DFT results

Calculations on Ba2BiScO6 (Fm-3m) with r2SCANh yield a cell volume (40 atoms) of 583.6 Å³.
Calculations on Hf2Al6Ge (C2/m) with DFT-r2SCAN yield a unit cell volume (Z = 2) of 309.6 Å³.
Calculations on MoNbTiZn (No. 99) with DFT-PBEsol yield a volume of the unit cell of 62.42 Å³ and a number of formula units Z of 1.
With PET-OMat-S (machine-learned potential), we obtain for V2MoSi2 (P4/mbm) a cell volume of 136.1 Å³ and a number of atoms in the cell of 10.
Calculations on TaNbO5 (I4mm) with DFT-PBEsol yield a cell volume V of 263.4 Å³ and a number of atoms in the cell of 14.
With DFT-r2SCAN, we obtain for Al₂Co₃Cu (No. 99) a unit cell volume of 69.96 Å³, a number of formula units Z of 1 and a volume per atom of 11.66 Å³.
With DFT-r2SCAN, we obtain for CHfNbSb (No. 186) a cell volume of 133.1 Å³ and a number of formula units Z of 2.
With PET-OMat-S (machine-learned potential), we obtain for Ti4GeB2P (P-6m2) a unit cell volume of 111.9 Å³ and a number of formula units Z of 1.
With DFT-PBEsol, we obtain for MnRu₃Si₄ (No. 146) a conventional cell volume (hexagonal axes) of 299.3 Å³ and a number of formula units Z of 3.
Calculations on MgTiAgIn (P4mm) with LAK yield a conventional cell volume of 79.67 Å³, a number of atoms in the cell of 4 and a volume per atom of 19.92 Å³.
Calculations on Br₃Cs₂I₃S (No. 160) with PET-MAD-S 1.6 (machine-learned potential) yield a unit cell volume (hexagonal axes) of 1044 Å³ and a number of atoms in the cell of 27.
With GAM, we obtain for L12 CoPt₃ a volume of the conventional unit cell (Z = 1) of 59.46 Å³ and a volume per atom of 14.87 Å³.
Calculations on LiSb₃Zr₅ (No. 193) with DFT-r2SCAN yield a unit cell volume (18 atoms) of 377.8 Å³.
Calculations on AlGeMn₂Pd₂Ti₂ (No. 115) with DFT-PBEsol yield a unit cell volume (8 atoms) of 107.1 Å³.
With MS1, we obtain for CeS₈Sn₃ (No. 221) a unit-cell volume of 272.6 Å³ and a number of atoms in the cell of 12.
Calculations on Hf2Ni3Al5 (Cmc21) with DFT-r2SCAN yield a volume of the conventional unit cell (Z = 4) of 594.0 Å³.
With PET-OMAD-S (machine-learned potential), we obtain for ordered In₀.₄Ga₀.₆P (No. 44) a cell volume (20 atoms) of 442.1 Å³.
With DFT-r2SCAN, we obtain for Mg₂RuSi₂ (No. 12) a unit cell volume of 336.2 Å³ and a number of atoms in the cell of 20.
With r2SCAN+rVV10, we obtain for FeTaTi₂ (No. 40) a unit cell volume (Z = 4) of 241.3 Å³.
Calculations on LaNbO₈Si₂ (No. 119) with DFT-PBEsol yield a unit cell volume (24 atoms) of 282.9 Å³.
With DFT-PBEsol, we obtain for BiMgZr (No. 129) a cell volume V of 143.2 Å³ and a number of atoms in the cell of 6.
Calculations on Co₃La₂Ni₇ (No. 191) with DFT-r2SCAN yield a conventional cell volume of 170.4 Å³, a number of atoms in the cell of 12 and a volume per atom of 14.20 Å³.
With DFT-r2SCAN, we obtain for Y5Ir3 (P63/mcm) a conventional cell volume of 373.9 Å³ and a number of formula units Z of 2.
Calculations on RuPtRhAl3 (Amm2) with BEEF-vdW yield a unit-cell volume of 174.8 Å³ and a number of formula units Z of 2.